Calculated properties

Formula  Method  Interfacial energy γ [J/m2]
Cr$_{3}$Si on top of Si(111), with segregated H  r²SCAN  1.48
Ti on top of BeTe(001)  r²SCAN  0.04
PtIn$_{2}$ on top of α-Ga$_{2}$O$_{3}$(0001)  r²SCAN  1.40
ScAg$_{4}$ on top of InGaAs$_{2}$(110)  r²SCAN  0.14
LaGe on top of Si(110)  r²SCAN  0.406
NbCrN on top of AlAs(001)  r²SCAN  0.61
Ni$_{2}$Si on top of Si(100), with segregated Ca  r²SCAN  1.00
YS on top of InGaP$_{2}$(001)  r²SCAN  0.15